Calculated properties

K3GdF6 [P21/c]; r2SCAN; unit cell volume (20 atoms) 377.6 Å³